Formula & Symmetry & Case & Method & VBM-referenced binding energy (BE) [eV] \\
\hline
cadmium diphosphide (CdP2) & Pna2_1, orthorhombic & Cd 3d5/2 core level & hybrid DFT (HSE06) & 401.95 \\